Compound & Symmetry & Functional & Result & experiment \\
\hline
CuSeO3·2H2O & P212121 & r²SCAN shifted to the HSE06 gap & refractive index at 589 nm (along a) 1.74; refractive index at 589 nm (along b) 1.75; refractive index at 589 nm (along c) 1.73 & refractive index = 1.732 (chalcomenite, at 589 nm) \\
Cl₅CoCsRb₂ & No. 140 & r²SCAN+U+rVV10 shifted to the HSE06 gap & refractive index at 589 nm (across c) 1.65; refractive index at 589 nm (along c) 1.67 & - \\